First-principles data

WY6O12 in #148, uniaxial strain ε = +2% along [0001] by HSE06 → mean transverse strain -0.517 %
ZnCd2S3 in #44, sulfur antisite on the zinc site (S_Zn) by HSE06 → transition level above valence band (+2/+1) 0.25 eV, transition level below conduction band (+2/+1) 2.11 eV, transition level above valence band (+1/0) 0.93 eV, transition level below conduction band (+1/0) 1.43 eV, transition level above valence band (0/-1) 1.85 eV, transition level below conduction band (0/-1) 0.51 eV